Simulation summary

LaBS3 (P21/m)
functional: r2SCAN
isochoric heat capacity (50 K): 32.5 J/(mol K)
isochoric heat capacity (100 K): 62.5 J/(mol K)
isochoric heat capacity (200 K): 89.5 J/(mol K)
isochoric heat capacity (298 K): 102.0 J/(mol K)
isochoric heat capacity (600 K): 117.0 J/(mol K)
isochoric heat capacity (1000 K): 121.5 J/(mol K)